Computed values

[r2SCAN] Ti2CuAs3 [P-4m2, #115]: mean Bader charge (Ti) = 1.46 e, mean Bader charge (Cu) = -0.07 e, mean Bader charge (As) = -0.95 e
[r2SCAN] CaLaMgNbO6 [Cm]: mean Bader charge (Ca) = 1.62 e, mean Bader charge (La) = 2.15 e, mean Bader charge (Mg) = 1.76 e, mean Bader charge (Nb) = 2.84 e, mean Bader charge (O) = -1.39 e
[r2SCAN] Co2UN2 [R-3m, #166]: formation energy = -0.6 eV/atom
[HSE06] Ba2Ni2In [R-3m, #166]: calculated band gap = 0.0 eV
[r2SCAN+rVV10] WMo2S2Se2Te2 [P3m1, #156], ordered P3m1 structure with 8% unlike-atom pairs (remark: doubtful: a label or description may not fit the structure that was computed): energy relative to the P3m1 order with 0% unlike pairs = -1.037 meV/atom
[r2SCAN] ScGa7N8 [Cm, #8]: switching barrier upper bound = 315 meV/atom, ideal switching field upper bound = 131 MV/cm, non-polar reference's energy above the crystal = 315 meV/atom
[HSE06 with spin–orbit coupling] Pd3Bi2S2 [C2/m, #12]: undoped Seebeck coefficient (300 K) = -5 μV/K, undoped Seebeck coefficient (600 K) = -9 μV/K, undoped Seebeck coefficient (900 K) = -12 μV/K
[r2SCAN+rVV10] Ba4Ga4SnSe12 [P-42_1c, #114]: mean Bader basin volume (Ba) = 27.4 Å³, mean Bader basin volume (Ga) = 14.0 Å³, mean Bader basin volume (Sn) = 20.7 Å³, mean Bader basin volume (Se) = 34.9 Å³
[PET-OMat-S (machine-learned potential)] Mg3ZnSi2S8 [R-3m, #166]: formation energy = -0.9 eV/atom
[r2SCAN] Ag5Zn6Ga [Immm]: unscreened plasma energy of free electrons = 7.68 eV, least unscreened plasma energy over polarisations = 6.74 eV, lowest plasmon = 10.12 eV, plasmonic quality −ε1/ε2 at 633 nm = 0.97, sunlight absorbed by an opaque piece = 20 %, daylight through a 10 nm film = 19 %
[r2SCAN] Y3Pd2In [P4/mmm, #123]: interband ε2 (0.5 eV) = 33, interband ε2 (0.75 eV) = 34, interband ε2 (1 eV) = 21, interband ε2 (1.25 eV) = 17, interband ε2 (1.5 eV) = 14, interband ε2 (2 eV) = 14
[r2SCAN with HSE06 band edges] HgGa4P4Se [R3m, #160], Ni_Ga center, Wyckoff position 3a at (0, 0, 0.59), chemical potentials most favourable to the defect: formation energy with Fermi level at valence band top (charge +1) = 1.85 eV, formation energy with Fermi level at valence band top (charge 0) = 1.78 eV, formation energy with Fermi level at valence band top (charge -1) = 2.03 eV, formation energy with Fermi level at valence band top (charge -2) = 3.11 eV, formation energy with Fermi level at valence band top (charge -3) = 4.77 eV
[r2SCAN] BaPt2S3 [P41212]: formation energy = -1.2 eV/atom
[rVV10] In4TeSeS2 [R3m, #160] (remark: without LO-TO splitting): highest zone-center phonon frequency = 241 cm-1
[optB88-vdW] Mn2Co3Al [Cmmm, #65], (010) surface plane, 5.9 Å thick: work function = 4.7 eV
[r2SCAN+rVV10] orthorhombic ScSi (010) on a rhombohedral Bi2Te3 (0001) substrate: shortest distance across = 2.89 Å